DFT results

According to r²SCAN, Heusler Cu2ZrAl [Fm-3m] has a total solar absorptance of a smooth, flat surface of 49 %, a Q_LSP (−ε′/ε″) at 250 nm of 0.00, a reflectivity at 250 nm of 45 %, a T_vis (daylight, 10 nm thick film) of 34 %, a polarization contrast in reflectance at 250 nm of 0 points and a median-to-maximum ratio of the plasma frequencies along the three principal axes of 1. At the PBEsol level, NiCu7 [C2/m] (+2.4% (001) biaxial strain) shows a calculated band gap of 0.0 eV. According to r2SCAN+rVV10, ScCuSb2 [P4/nmm] has an E_form of -0.5 eV atom⁻¹. At the r²SCAN level, Y13Rh4Sb9Te4 [P-1] shows a net magnetization of 0.0 μB per atom. According to r2SCAN ΔSCF with a full core hole, the F–Si–O–Si(CH2)(O)–NH2 dimer under +0.1% strain has a N 1s core-level shift of 0.62 eV and a Si 2p CLS (left atom) of 2.08 eV. At the r²SCAN level, HfZrO2F4 [C2] shows a G of 48 GPa and a Young's modulus of 129 GPa. At the r²SCAN level, LiZrRhPt [F-43m] shows an atomic volume of 16 A^3/atom. According to PBEsol, Reuss's bound at 300 K, TiTc2Al [Fm-3m] has a bulk modulus in the Reuss approximation at 300 K calculated with the PBEsol functional of 204 GPa.